Simulation summary

PET-OMAD-S (machine-learned potential) gives defect chalcopyrite CdIn2Se4 in I-4 a lowest Γ-point phonon frequency excluding acoustic modes (imaginary reported as negative) of 57.36 cm⁻¹, a linear CTE α_avg (300 K) of 10.34 ×10⁻⁶ K⁻¹, an average Grüneisen parameter at 300 K of 0.626, a molar heat capacity at constant pressure and 300 K of 168.91 J/(mol K) and a third-law entropy at 298.15 K of 292.60 J/(mol K).

PBEsol predicts that cubic Li2AgAl in F-43m has a lowest Γ-point phonon frequency excluding acoustic modes (imaginary reported as negative) of 185.0 cm⁻¹, a linear CTE α_avg (300 K) of 21.02 ×10⁻⁶ K⁻¹, an average Grüneisen parameter at 300 K of 1.469, a molar heat capacity at constant pressure and 300 K of 90.72 J/(mol K) and a third-law entropy at 298.15 K of 107.16 J/(mol K).